DFT results

crystal, space group, case, method, maximum change in position of a host atom [angstrom]
CaMg8Al4, "C2/m, #12", "neutral Ca self-interstitial (Ca_i), 26 atoms/cell", DFT-r2SCAN, 2.621
La6PtZn5, "C2/m, #12", "neutral Zn self-interstitial (Zn_i), 36 atoms/cell", DFT-r2SCAN, 1.231